Simulation summary

We ran r²SCANh on Dy3CuSiSe7 in P6_3 (remark: 4f moments left out) and found that its magnetization M is 0.00 μB per atom.